With r2SCAN, we obtain for a vacancy on the Ga sublattice in CuAu-type GaInAs₂ (modeled as an ordered alloy) (remark: v_Ga can rearrange into a lower defect) a transition level above valence band (-1/-2) of 0.25 eV and a transition level above valence band (-2/-3) of 0.41 eV.

Calculations on substitutional Li on the Be site in wurtzite beryllium monoxide with r2SCAN with HSE06 band edges (remark: further charges may be stable) yield a transition level above valence band (0/-1) of 1.85 eV and a transition level below conduction band (0/-1) of 7.72 eV.